Calculated properties

crystal & space group & method & L* (CIELAB colour) & a* & CIELAB b* & CIELAB chroma \\
\hline
TaRu3Si2 & P4/mmm & DFT (r2SCAN) & 74 & -4 & 1 & 4 \\
hexagonal Cu & No. 191 & DFT (r2SCAN) & 87 & -2 & 4 & 4 \\
rhombohedral Mn3Fe2 & No. 166 & DFT (r2SCAN) & 78 & 5 & 3 & 6 \\
AcPd4Al & Cmmm & DFT (r2SCAN) & 80 & 0.00 & 3 & 3 \\
orthorhombic MgFe3Rh4 & No. 47 & DFT (r2SCAN) & 82 & 0.00 & -1 & 1 \\
tetragonal NiPt5 & No. 123 & DFT (r2SCAN) & 88 & 0.00 & 4 & 4 \\
tetragonal La2CoPtC & No. 123 & DFT (r2SCAN) & 76 & 0.00 & 7 & 7 \\
LaPdPtGa & P-3m1 & DFT (r2SCAN) & 71 & 7 & -1 & 7 \\